First-principles data

RbPbF3 (P213) by r2SCAN meta-GGA -> cell volume V 447.2 Å³, number of formula units Z 4
ZrAu2Al2 (Pbcm) by r2SCAN meta-GGA -> cell volume V 350.6 Å³, number of formula units Z 4
andalusite-type Al2GeO5 by r2SCAN+rVV10 -> cell volume V (32 atoms) 359.4 Å³
TaZr3C4 (P-6m2) by DFT (PBE) -> cell volume V 117.8 Å³, number of formula units Z 1